Calculated properties

Task: estimate the r²SCAN result for Li2Mg30Zn8O39 (Pmm2).
Answer: volume of the conventional unit cell 750.5 Å³ and number of formula units Z 1